formula	space group	observed	theory	remark	formation energy [eV/atom]
silver indium ditelluride	Amm2, #38	AgInTe2 (I-42d): formation enthalpy = -123 kJ/mol	HSE06	doubtful: it includes the strain energy of another functional's geometry	-0.34
O<sub>6</sub>SnTa<sub>2</sub>	Cm, #8	-	r²SCAN	-	-2.73
CoRuSi<sub>2</sub>Zr	I-4m2, #119	-	r²SCAN	-	-0.78
TmZn<sub>2</sub>	Imma, #74	-	r²SCAN	-	-0.46